Computed values

crystal & space group & method & unit cell volume [Å³] & number of atoms in the cell \\
\hline
LiNi₃F₇ & C2/c & PBE+U & 509.5 & 44 \\